Simulation summary

We ran r²SCAN+rVV10 on AgSn$_{2}$Se$_{3}$S (space group R$\bar{3}$m, rhombohedral) and found that its absorption cross section per unit volume of a small sphere in water from 400 to 700 nm is 6.3 μm²/μm³ and its absorption cross section per unit volume of a small sphere in water from 700 to 1350 nm is 3.2 μm²/μm³. When K$_{2}$CdSb$_{2}$ (space group C2/m, monoclinic) is calculated with r²SCAN+rVV10, the absorption cross section per unit volume of a small sphere in water from 400 to 700 nm is 10 μm²/μm³ and the absorption cross section per unit volume of a small sphere in water from 700 to 1350 nm is 3.0 μm²/μm³. We ran r2SCAN meta-GGA on Pd$_{2}$PtCu$_{3}$ (space group Cmmm, orthorhombic) and found that its absorption cross section per unit volume of a small sphere in water from 400 to 700 nm is 19 μm²/μm³ and its absorption cross section per unit volume of a small sphere in water from 700 to 1350 nm is 4.4 μm²/μm³. When Y$_{3}$Pd$_{4}$Zn$_{7}$ (space group C2/m, monoclinic) is calculated with r2SCAN meta-GGA, the absorption cross section per unit volume of a small sphere in water from 400 to 700 nm is 24 μm²/μm³ and the absorption cross section per unit volume of a small sphere in water from 700 to 1350 nm is 4.1 μm²/μm³. When Ca$_{2}$ZnSi (space group P2$_{1}$/m, monoclinic) is calculated with r2SCAN meta-GGA, the absorption cross section per unit volume of a small sphere in water from 400 to 700 nm is 21 μm²/μm³ and the absorption cross section per unit volume of a small sphere in water from 700 to 1350 nm is 3.5 μm²/μm³. We ran r2SCAN meta-GGA on Ca$_{3}$MnAl$_{3}$Si$_{2}$ (space group P$\bar{6}$2m, hexagonal) and found that its absorption cross section per unit volume of a small sphere in water from 400 to 700 nm is 13 μm²/μm³ and its absorption cross section per unit volume of a small sphere in water from 700 to 1350 nm is 4.8 μm²/μm³. We ran r2SCAN meta-GGA on Ti4VAu3 (space group P4/mmm) and found that its absorption cross section per unit volume of a small sphere in water from 400 to 700 nm is 16 μm²/μm³ and its absorption cross section per unit volume of a small sphere in water from 700 to 1350 nm is 5.5 μm²/μm³. We ran r2SCAN meta-GGA on Ca$_{8}$IrPd$_{2}$ (space group C2/m, monoclinic) and found that its absorption cross section per unit volume of a small sphere in water from 400 to 700 nm is 37 μm²/μm³ and its absorption cross section per unit volume of a small sphere in water from 700 to 1350 nm is 7.1 μm²/μm³. When Ag$_{3}$Au$_{3}$Ga$_{2}$ (space group Cmcm, orthorhombic) is calculated with r2SCAN meta-GGA, the absorption cross section per unit volume of a small sphere in water from 400 to 700 nm is 22 μm²/μm³ and the absorption cross section per unit volume of a small sphere in water from 700 to 1350 nm is 1.9 μm²/μm³. We ran r2SCAN meta-GGA on Ba$_{3}$Pt$_{4}$As$_{4}$ (space group Immm, orthorhombic) and found that its absorption cross section per unit volume of a small sphere in water from 400 to 700 nm is 22 μm²/μm³ and its absorption cross section per unit volume of a small sphere in water from 700 to 1350 nm is 7.8 μm²/μm³. We ran r2SCAN meta-GGA on Hf$_{2}$TiNi$_{4}$Si$_{4}$ (space group Immm, orthorhombic) and found that its absorption cross section per unit volume of a small sphere in water from 400 to 700 nm is 14 μm²/μm³ and its absorption cross section per unit volume of a small sphere in water from 700 to 1350 nm is 4.6 μm²/μm³. When EuYRh$_{2}$B$_{2}$N$_{2}$ (space group P4mm, tetragonal) is calculated with r2SCAN meta-GGA, the absorption cross section per unit volume of a small sphere in water from 400 to 700 nm is 21 μm²/μm³ and the absorption cross section per unit volume of a small sphere in water from 700 to 1350 nm is 8.0 μm²/μm³. When Ta$_{5}$NbRu$_{6}$ (space group Immm, orthorhombic) is calculated with r2SCAN meta-GGA, the absorption cross section per unit volume of a small sphere in water from 400 to 700 nm is 7.8 μm²/μm³ and the absorption cross section per unit volume of a small sphere in water from 700 to 1350 nm is 3.4 μm²/μm³. We ran r2SCAN meta-GGA on LaPd$_{2}$Al (space group P6$_{3}$/mmc, hexagonal) and found that its absorption cross section per unit volume of a small sphere in water from 400 to 700 nm is 24 μm²/μm³ and its absorption cross section per unit volume of a small sphere in water from 700 to 1350 nm is 6.5 μm²/μm³. When DyPtGa (space group Pnma, orthorhombic) is calculated with r2SCAN meta-GGA, the absorption cross section per unit volume of a small sphere in water from 400 to 700 nm is 21 μm²/μm³ and the absorption cross section per unit volume of a small sphere in water from 700 to 1350 nm is 6.3 μm²/μm³. We ran r²SCAN+rVV10 on Ac4IrBr5 (space group Immm) and found that its absorption cross section per unit volume of a small sphere in water from 400 to 700 nm is 11 μm²/μm³ and its absorption cross section per unit volume of a small sphere in water from 700 to 1350 nm is 12 μm²/μm³. We ran r²SCAN+rVV10 on TaNiTe$_{5}$ (space group Cmcm, orthorhombic) and found that its absorption cross section per unit volume of a small sphere in water from 400 to 700 nm is 16 μm²/μm³ and its absorption cross section per unit volume of a small sphere in water from 700 to 1350 nm is 5.8 μm²/μm³. We ran r2SCAN meta-GGA on Ca$_{2}$PdAg (space group P4/mmm, tetragonal) and found that its absorption cross section per unit volume of a small sphere in water from 400 to 700 nm is 46 μm²/μm³ and its absorption cross section per unit volume of a small sphere in water from 700 to 1350 nm is 3.9 μm²/μm³. We ran r2SCAN meta-GGA on Ba2Ag5Au12 (space group R-3m) and found that its absorption cross section per unit volume of a small sphere in water from 400 to 700 nm is 33 μm²/μm³ and its absorption cross section per unit volume of a small sphere in water from 700 to 1350 nm is 4.1 μm²/μm³. We ran r2SCAN meta-GGA on Ti$_{3}$NiRhIrGa$_{3}$ (space group P$\bar{6}$, hexagonal) and found that its absorption cross section per unit volume of a small sphere in water from 400 to 700 nm is 9.8 μm²/μm³ and its absorption cross section per unit volume of a small sphere in water from 700 to 1350 nm is 2.7 μm²/μm³. When YSc3Au4 (space group R-3m) is calculated with r2SCAN meta-GGA, the absorption cross section per unit volume of a small sphere in water from 400 to 700 nm is 26 μm²/μm³ and the absorption cross section per unit volume of a small sphere in water from 700 to 1350 nm is 8.3 μm²/μm³. We ran r2SCAN meta-GGA on Ca5Ag3 (space group I4/mcm) and found that its absorption cross section per unit volume of a small sphere in water from 400 to 700 nm is 54 μm²/μm³ and its absorption cross section per unit volume of a small sphere in water from 700 to 1350 nm is 4.4 μm²/μm³. We ran r2SCAN meta-GGA on MgPd$_{2}$Cu (space group I4/mmm, tetragonal) and found that its absorption cross section per unit volume of a small sphere in water from 400 to 700 nm is 21 μm²/μm³ and its absorption cross section per unit volume of a small sphere in water from 700 to 1350 nm is 4.5 μm²/μm³. When YFe$_{2}$Ga$_{2}$B (space group P4/mmm, tetragonal) is calculated with r2SCAN meta-GGA, the absorption cross section per unit volume of a small sphere in water from 400 to 700 nm is 15 μm²/μm³ and the absorption cross section per unit volume of a small sphere in water from 700 to 1350 nm is 7.0 μm²/μm³. We ran r2SCAN meta-GGA on Pt2ZnIn2 (space group P-3m1) and found that its absorption cross section per unit volume of a small sphere in water from 400 to 700 nm is 17 μm²/μm³ and its absorption cross section per unit volume of a small sphere in water from 700 to 1350 nm is 8.1 μm²/μm³. We ran r2SCAN meta-GGA on MgAg$_{6}$Sb (space group P4/mmm, tetragonal) and found that its absorption cross section per unit volume of a small sphere in water from 400 to 700 nm is 19 μm²/μm³ and its absorption cross section per unit volume of a small sphere in water from 700 to 1350 nm is 3.5 μm²/μm³. When Sc$_{3}$Cu$_{4}$Ge$_{2}$Si$_{2}$ (space group Immm, orthorhombic) is calculated with r2SCAN meta-GGA, the absorption cross section per unit volume of a small sphere in water from 400 to 700 nm is 12 μm²/μm³ and the absorption cross section per unit volume of a small sphere in water from 700 to 1350 nm is 4.8 μm²/μm³. When ZrMnNiSi$_{2}$ (space group I$\bar{4}$m2, tetragonal) is calculated with r2SCAN meta-GGA, the absorption cross section per unit volume of a small sphere in water from 400 to 700 nm is 14 μm²/μm³ and the absorption cross section per unit volume of a small sphere in water from 700 to 1350 nm is 5.0 μm²/μm³. When PtTe$_{2}$Br (space group C2/m, monoclinic) is calculated with r²SCAN+rVV10, the absorption cross section per unit volume of a small sphere in water from 400 to 700 nm is 11 μm²/μm³ and the absorption cross section per unit volume of a small sphere in water from 700 to 1350 nm is 6.4 μm²/μm³. When Cu$_{2}$AuAl (space group I4/mmm, tetragonal) is calculated with r2SCAN meta-GGA, the absorption cross section per unit volume of a small sphere in water from 400 to 700 nm is 19 μm²/μm³ and the absorption cross section per unit volume of a small sphere in water from 700 to 1350 nm is 3.5 μm²/μm³. We ran r2SCAN meta-GGA on BaCa$_{3}$Pt (space group Pm$\bar{3}$m, cubic) and found that its absorption cross section per unit volume of a small sphere in water from 400 to 700 nm is 35 μm²/μm³ and its absorption cross section per unit volume of a small sphere in water from 700 to 1350 nm is 7.7 μm²/μm³. We ran r2SCAN meta-GGA on Li$_{6}$CdPb (space group R$\bar{3}$m, rhombohedral) and found that its absorption cross section per unit volume of a small sphere in water from 400 to 700 nm is 33 μm²/μm³ and its absorption cross section per unit volume of a small sphere in water from 700 to 1350 nm is 4.7 μm²/μm³.